When the (101) surface of orthorhombic NbO(PO4) [Pnma] is calculated with r²SCAN, the γ_surf is 1.1 J m⁻².
When the (111) surface of Pt17Ge9 [Amm2] is calculated with r²SCAN, the γ_surf is 1.3 J m⁻².
We ran r²SCAN on the intermetallic CaZn2 (101) surface [Imma, #74] (outermost layer Ca, subsurface 2 Zn) and found that its γ_surf is 1.1 J m⁻².
When the (10-13) surface plane of magnesium hafnium tantalum nitride (MgHfTaN3) [P-6m2, #187] is calculated with r²SCAN, the γ_surf is 2.0 J m⁻².
We ran r²SCAN on the intermetallic Li3In3Sn5 (221) surface [P-43m, #215] and found that its γ_surf is 0.6 J m⁻².
When the (110) surface of Ga2Ge2Te [I41/amd] is calculated with r²SCAN, the γ_surf is 0.8 J m⁻².
When the InNOZn (10-10) surface [P3m1, #156] is calculated with r²SCAN (remark: may be polar), the γ_surf is 1.4 J m⁻².
When the AsGe2P3Zn2 (20-1) surface [C2, #5] is calculated with r²SCAN, the γ_surf is 0.9 J m⁻².